{"compound": "Cu3Au-type Pt3In", "system": "(111) in-plane biaxial strain of +0.8%", "method": "HISS", "remark": "without LO-TO splitting", "highest zone-center phonon [cm-1]": 189}
{"compound": "LaNiAuGe2", "space_group": "I-4m2", "method": "r²SCAN", "absorption of a small sphere in water (400 to 700 nm) [μm²/μm³]": 17, "absorption of a small sphere in water (700 to 1350 nm) [μm²/μm³]": 8.1}
{"compound": "LaIr2GaSn", "space_group": "P4/nmm", "system": "119Sn Mössbauer spectrum", "method": "r²SCAN", "isomer shift against CaSnO3 or SnO2 (Sn) [mm/s]": 1.51, "quadrupole splitting (Sn) [mm/s]": 0.47, "field gradient Vzz (Sn) [×10²¹ V/m²]": -5.69, "field gradient's asymmetry (Sn)": 0.00}
{"compound": "Li4Pr3Ge4", "space_group": "Immm", "method": "r²SCAN", "resistivity rise at 300 K [% per K]": 0.36, "resistivity at 77 K [μΩ cm]": 7.0, "resistivity of 8nm wire along best of three axes at 300 K [μΩ cm]": 47, "current weighted mean free path at 300 K [nm]": 9.4, "Drude lifetime at 300 K [fs]": 16, "electronic thermal conductivity by Wiedemann Franz at 300 K [W/(m K)]": 17}
{"compound": "La3Al2Ge2", "space_group": "C2/m", "method": "r²SCAN", "colour CIELAB (L*)": 75, "colour CIELAB (a*)": -1, "colour CIELAB (b*)": 3, "colour CIELAB (C*)": 3}
{"compound": "Y2Au5F21", "space_group": "P2/c", "method": "r²SCAN", "nearest neighbours (Au–F) [Å]": 1.90, "nearest neighbours (Y–F) [Å]": 2.15}
{"compound": "NiZrS2", "space_group": "Pnma", "method": "r²SCAN", "bulk modulus [GPa]": 105}
{"compound": "TaN-terminated ε-TaN-type TaN(11−21) with an Os(0001) overlayer", "method": "r²SCAN+rVV10", "work of separation [J/m²]": 3.52, "work of adhesion (at most twice the metal's surface energy) [J/m²]": 3.52, "contact angle [degrees]": 92, "spacing [Å]": 2.30}
{"compound": "orthorhombic Ru2Si(010)/orthorhombic Si2N2O(110) interface", "method": "r²SCAN+rVV10", "shortest distance across [Å]": 1.79, "interface dipole [eV]": -0.30}
{"compound": "CuMgF4", "space_group": "I4/mcm", "method": "r²SCAN shifted to the HSE06 gap", "refractive index at 589 nm (across c)": 1.48, "refractive index at 589 nm (along c)": 1.53}
{"compound": "Tl2U3O8(TeO3)2", "space_group": "P-1", "method": "r²SCAN", "electrons per atom (filled shells, U 5f)": 2.5, "band centre from the valence band top (filled shells, U 5f) [eV]": -1.86, "electrons per atom (filled shells, Te 5s)": 1.3, "band centre from the valence band top (filled shells, Te 5s) [eV]": -8.13, "electrons per atom (filled shells, Te 5p)": 1.9, "band centre from the valence band top (filled shells, Te 5p) [eV]": -4.16}
{"compound": "Mo5WRu4", "space_group": "P4/mmm", "method": "PET-OMat-S (machine-learned potential)", "remark": "without LO-TO splitting", "highest zone-center phonon [cm-1]": 217}
{"compound": "Ag4C2S3O3", "space_group": "Pm", "method": "PBEsol", "remark": "doubtful: the cell and its end members may not have kept one structure", "energy of mixing from Ag2CO3 and Ag2CS3 in the P21/m structure [meV/atom]": -23.65}
{"compound": "TcIr", "space_group": "P-6m2", "method": "r²SCAN", "shear modulus [GPa]": 210, "Young's modulus [GPa]": 527}
{"compound": "WTe2", "space_group": "P-6m2", "system": "temperature: 300 K", "method": "r²SCAN+rVV10", "frequency below which heat is carried in 100 nm grains (50%) [cm-1]": 58, "frequency below which heat is carried in 100 nm grains (90%) [cm-1]": 93}
{"compound": "CdNiO2", "space_group": "Pmmm", "system": "keeping the MgNiO2 lattice", "method": "PBEsol+DMFT", "largest lasting moment of a d shell in the paramagnet [μB]": 1.878, "largest instantaneous moment of a d shell [μB]": 1.908}
{"compound": "RbLi(NH2)2", "space_group": "Pnma", "method": "r²SCAN+rVV10", "field gradient Vzz (Rb) [×10²¹ V/m²]": 1.15, "field gradient's asymmetry (Rb)": 0.78, "quadrupole coupling size (Rb) [MHz]": 3.72, "highest NQR line (Rb) [MHz]": 2.04, "field gradient Vzz (Li) [×10²¹ V/m²]": -0.086, "field gradient's asymmetry (Li)": 0.35}
{"compound": "GeHF5", "space_group": "Cc", "method": "HSE06", "calculated band gap [eV]": 7.9}
{"compound": "SrV2O6", "space_group": "Pnma", "method": "HSE06", "calculated least direct gap [eV]": 4.35, "calculated band gap with spin-orbit coupling [eV]": 4.32}
{"compound": "CsYbInTe3", "space_group": "Cmcm", "method": "r²SCAN+rVV10", "electrons per atom (filled shells, Cs 5p)": 6.0, "band centre from the Fermi level (filled shells, Cs 5p) [eV]": -9.91, "electrons per atom (filled shells, Yb 5d)": 1.6, "electrons per atom (filled shells, Yb 4f)": 13.8, "band centre from the Fermi level (filled shells, Yb 4f) [eV]": -0.30, "electrons per atom (filled shells, In 5s)": 1.1}
{"compound": "Ti5TaCo6", "space_group": "Cmmm", "method": "r²SCAN", "plasma frequency [eV]": 3.89, "rms Fermi velocity [×10⁵ m/s]": 3.39, "resistivity times mean free path [×10⁻¹⁶ Ω m²]": 11.9, "lowest plasma frequency [eV]": 3.85, "highest plasma frequency [eV]": 3.96, "resistivity times mean free path along best axis [×10⁻¹⁶ Ω m²]": 11.8}
{"compound": "KPdAsS4", "space_group": "I4/mcm", "method": "r²SCAN+rVV10", "electron density of states mass [m_e]": 1.4, "effective density of conduction states at 300 K [per cm³]": 4e+19, "distance to the next conduction band [eV]": 0.38, "hole mass [m_e]": 2.1, "hole density of states mass [m_e]": 2.0, "effective density of valence states at 300 K [per cm³]": 7e+19}
{"compound": "BaSrMgAsP", "space_group": "Cmc21", "method": "r²SCAN", "powder d [pm/V]": 11.9, "largest d with pump and harmonic polarised alike [pm/V]": 28.8, "Miller ratio [pm/V]": 0.044}
{"compound": "Cu2InAlS4", "space_group": "I-4", "method": "r²SCAN", "remark": "signs depend on the cell's orientation", "Pockels coefficient (r51) [pm/V]": 1.21, "Pockels coefficient (r13) [pm/V]": 1.13, "Pockels coefficient (r41) [pm/V]": 1.03, "Pockels coefficient (r63) [pm/V]": 0.98}